DFT results

formula & method & remark & Schottky barrier to the conduction band [eV] & Schottky barrier to the valence band [eV] \\
\hline
Cr/AlAs(001) interface & r2SCAN with HSE06 band edges & this method failed a lab check: a barrier's change between two contacts on one III–V crystal; this method failed a lab check: a barrier's change between two nitrides or other such compounds on Si or Ge & 0.80 & 1.19 \\